Computed values

Q: What does r²SCAN+rVV10 give for Se4TeV (space group No. 12)?
A: The unit cell volume (Z = 2) is 296.2 Å³.

Task: estimate the hybrid DFT (HSE06) result for Cs6SSeTe2 (space group No. 143).
Answer: unit cell volume (10 atoms) 481.4 Å³

Task: estimate the DFT (LDA) result for chalcopyrite ZnGeAs2 (space group I-42d).
Answer: unit cell volume 347.3 Å³ and number of formula units Z 4

Q: What does DFT (LDA) give for BaPb3 (space group No. 221)?
A: The unit cell volume (4 atoms) is 122.5 Å³.

Q: What does DFT (r2SCAN) give for Hf2In3Zr3 (space group No. 71)?
A: The unit cell volume is 353.1 Å³ and the number of atoms in the cell is 16.

Task: estimate the DFT-PBEsol result for AgCu2Ir (space group No. 12).
Answer: unit cell volume (Z = 2) 108.7 Å³

Q: What does DFT-PBEsol give for AlB2-type B2Y?
A: The unit cell volume is 35.40 Å³ and the number of atoms in the cell is 3.

Task: estimate the PET-OMAD-S (machine-learned potential) result for CaGa3Pd2 (space group No. 191).
Answer: unit cell volume (6 atoms) 103.9 Å³

Q: What does r²SCAN+U give for Ba2NiO5Pd (space group No. 12)?
A: The unit cell volume is 2089 Å³, the number of atoms in the cell is 144 and the volume per atom is 14.51 Å³.

Q: What does SCAN give for ClLi (space group No. 194)?
A: The unit cell volume is 70.70 Å³ and the number of atoms in the cell is 4.

Task: estimate the DFT-PBEsol result for GaInPSb (space group No. 8).
Answer: unit cell volume 428.7 Å³ and number of formula units Z 4

Task: estimate the EAM (force field) result for Au3Cu2 (space group No. 69).
Answer: unit cell volume (Z = 4) 298.8 Å³

Task: estimate the DFT (r2SCAN) result for B2Be2Nb3Ta (space group No. 25).
Answer: unit cell volume 97.92 Å³ and number of atoms in the cell 8

Q: What does DFT-PBEsol give for Co2Mg3 (space group No. 164)?
A: The unit cell volume is 83.77 Å³, the number of atoms in the cell is 5 and the volume per atom is 16.75 Å³.

Task: estimate the hybrid DFT (HSE06) result for BaO3Sb (space group No. 12).
Answer: unit cell volume 303.5 Å³ and number of formula units Z 4

Q: What does revTPSS give for LaRhSn3 (space group I4mm)?
A: The unit cell volume is 245.3 Å³ and the number of formula units Z is 2.

Task: estimate the DFT (r2SCAN) result for GeO8W3 (space group No. 47).
Answer: unit cell volume 129.5 Å³ and number of atoms in the cell 12

Task: estimate the PBE0 result for O11Pr2Te4 (space group No. 15).
Answer: unit cell volume (68 atoms) 1081 Å³ and volume per atom 15.90 Å³

Q: What does DFT (r2SCAN) give for BeHPSr (space group No. 156)?
A: The unit cell volume is 61.25 Å³ and the number of atoms in the cell is 4.

Q: What does DFT-PBEsol give for CaNiOS (space group Cmc21)?
A: The unit cell volume is 244.5 Å³ and the number of formula units Z is 4.

Task: estimate the MACE-MPA-0 (machine-learned potential) result for Fe2SbAsS2 (space group Pc).
Answer: unit cell volume (Z = 2) 185.7 Å³

Task: estimate the DFT (LDA) result for InN3Sc2 (space group No. 12).
Answer: unit cell volume 273.3 Å³, number of formula units Z 4 and volume per atom 11.39 Å³

Task: estimate the DFT-PBEsol result for epsilon-FeSi (space group No. 198).
Answer: unit cell volume 86.51 Å³, number of atoms in the cell 8 and volume per atom 10.81 Å³

Task: estimate the DFT-PBE result for CrN2Zr (space group No. 187) (remark: not the ground state).
Answer: unit cell volume (Z = 1) 51.04 Å³